Computed values

formula  space group  theory  result
LaAuGe  P6$_3$mc, No. 186  GGA-PBEsol  unit-cell volume 137.6 Å³; number of atoms in the cell 6
K$_3$AlSb$_2$  Ibam, No. 72  r2SCAN+rVV10  volume of the conventional unit cell 885.6 Å³; number of atoms in the cell 24
CoSn$_4$  I4$_1$/acd, No. 142  GGA-PBEsol  unit cell volume 866.9 Å³; number of formula units Z 8; volume per atom 21.67 Å³
Mn$_3$Ta$_2$O$_8$  I4$_1$/a, No. 88  rev-vdW-DF2  unit cell volume 1239 Å³; number of atoms in the cell 104
Li$_2$AgScBi$_2$  Cm, No. 8  PET-MAD-S 1.6 (machine-learned potential)  unit cell volume (Z = 2) 261.8 Å³
BaIr$_2$GaAl  P4/nmm, No. 129  r2SCAN+rVV10  conventional cell volume 214.4 Å³; number of formula units Z 2
CdHg2In3Sb3Te3  Cm  r2SCAN+rVV10  unit cell volume (Z = 2) 833.2 Å³
Rh3PbBiS2  R-3m  r²SCAN  volume of the conventional unit cell (hexagonal axes, 21 atoms) 400.1 Å³
TiNiPdSiGe  Imm2, No. 44  r²SCAN  unit cell volume 145.6 Å³; number of formula units Z 2
FePt8  I4/mmm  EAM (force field)  conventional cell volume 261.5 Å³; number of atoms in the cell 18; volume per atom 14.53 Å³
Mg$_2$Sb  Fm$\bar{3}$m, No. 225  PET-OMAD-S (machine-learned potential)  cell volume (12 atoms) 325.6 Å³
RhPdZnIn  Pmmm, No. 47  r²SCAN  volume of the conventional unit cell (Z = 1) 61.24 Å³
LaAlTa2O8  Imm2  r²SCAN  volume of the conventional unit cell 316.0 Å³; number of formula units Z 2; volume per atom 13.17 Å³
Zr$_6$CSb  R$\bar{3}$, No. 148  optB88-vdW  cell volume V (hexagonal axes, Z = 3) 502.0 Å³
baddeleyite (zirconium oxide)  -  r²SCAN  conventional cell volume (12 atoms) 141.7 Å³
Al$_4$CO$_4$ (aluminum tetraoxycarbide)  Cmc2$_1$, No. 36  GGA-PBEsol  unit cell volume (Z = 4) 449.4 Å³
Ti$_3$Co  Immm, No. 71  r2SCAN+rVV10  volume of the conventional unit cell (Z = 2) 117.2 Å³
Sr6ZnAl  Fmmm  MACE-MPA-0 (machine-learned potential)  unit cell volume (32 atoms) 1336 Å³; volume per atom 41.75 Å³
La$_3$Sb$_2$S  P$\bar{3}$m1, No. 164  r2SCAN+rVV10  unit-cell volume 188.6 Å³; number of atoms in the cell 6; volume per atom 31.44 Å³
MnRuBr6  C2  r2SCAN+U+rVV10  unit cell volume (Z = 2) 441.1 Å³
Ga2Al3As4P  R3m  GGA-PBE  volume of the unit cell (hexagonal axes, 30 atoms) 691.5 Å³
CaCd$_2$PSb  P3m1, No. 156  GGA-PBEsol  cell volume 123.7 Å³; number of atoms in the cell 5
ordered Ta$_3$W$_{0.5}$Mo$_{0.5}$  Cmmm, No. 65  MACE-MPA-0 (machine-learned potential)  conventional cell volume 282.7 Å³; number of atoms in the cell 16; volume per atom 17.67 Å³
BaFeSi$_2$O$_6$  P4/m, No. 83  r2SCAN+U  unit cell volume 294.6 Å³; number of formula units Z 2; volume per atom 14.73 Å³
FeNi$_7$  P$\bar{6}$m2, No. 187  GGA-PBEsol  cell volume V (Z = 1) 83.96 Å³
Cu$_2$ZnSnSeS$_3$  P1, No. 1  r²SCAN  unit cell volume 164.8 Å³; number of atoms in the cell 8
Nb$_3$NiSi$_3$  C2/m, No. 12  r²SCAN  unit-cell volume (28 atoms) 415.5 Å³; volume per atom 14.84 Å³
PuZn$_2$  Fd$\bar{3}$m, No. 227  r²SCAN  unit-cell volume 451.0 Å³; number of atoms in the cell 24
TaNbMo$_3$  R3m, No. 160  MACE-MPA-0 (machine-learned potential)  unit cell volume (hexagonal axes) 248.8 Å³; number of atoms in the cell 15; volume per atom 16.59 Å³
Rb$_2$PbSn$_2$Se$_4$  C2/m, No. 12  GGA-PBEsol  cell volume V (18 atoms) 569.4 Å³; volume per atom 31.63 Å³
AlGa5P2As4  P1  GGA-PBEsol  cell volume V 261.8 Å³; number of atoms in the cell 12; volume per atom 21.82 Å³
Mg$_4$SnB$_2$  R$\bar{3}$m, No. 166  r²SCAN  cell volume V (hexagonal axes, Z = 3) 356.4 Å³; volume per atom 16.97 Å³